LaZnPO (P4/nmm), -1% biaxial strain in the (100) plane by r2SCAN => harmonic mean of the directional hole effective masses 0.429 m₀, total energy per atom referenced to zero strain 2.096 meV per atom, ⟨σ_∥⟩ (tension positive) -1.794 GPa
AlBAs2 (P-4m2), +2% biaxial strain in the (001) plane by PBEsol+SOC => harmonic mean of the directional hole effective masses 0.207 m₀
AlB2N2P (I-4m2) by PBEsol => harmonic mean of the directional hole effective masses 0.369 m₀
LuYAl2O6 (P4/mmm) by WC => harmonic mean of the directional hole effective masses 0.737 m₀
MgSiO3 (R-3c) by PBE+D3(BJ) (remark: doubtful) => harmonic mean of the directional hole effective masses 3.097 m₀
GaP, at 0.5 GPa by PBEsol => harmonic mean of the directional hole effective masses 0.208 m₀, shear modulus (VRH average) 53.30 GPa, VRH Young's modulus 133.0 GPa, C11 137.3 GPa, C12 63.06 GPa; vs lab value: GaP (F-43m) at ambient pressure: hole mass = 0.5 m_e (mean value), shear modulus = 56.5 GPa, Young's modulus = 140 GPa; GaP (zinc blende, F-43m) at ambient pressure: C11 = 140.5 GPa (300 K), C12 = 65.2 GPa
ordered AlP0.5Sb0.5 (P3m1), at 0.5 GPa by PBEsol (remark: doubtful: the gap is so narrow that the bands may be inverted) => harmonic mean of the directional hole effective masses 0.264 m₀
BeTe (F-43m), +2% uniaxial strain along [111], other dimensions held by PW91 => harmonic mean of the directional hole effective masses 0.289 m₀, total energy per atom referenced to zero strain 3.320 meV per atom, uniaxial normal stress (compression negative) 2.323 GPa
AlNbC2 (P63mc) by r2SCAN => harmonic mean of the directional hole effective masses 0.561 m₀
rock-salt CsF (Fm-3m), at 4 GPa by LDA => harmonic mean of the directional hole effective masses 1.463 m₀
ordered MoS0.5Se1.5 (P-3m1), +1.5% biaxial strain in the (0001) plane, other dimensions held by r²SCAN+rVV10 => harmonic mean of the directional hole effective masses 0.899 m₀
ordered Sn0.5Ge0.5Se0.5S0.5 (Pm) by LDA => harmonic mean of the directional hole effective masses 0.428 m₀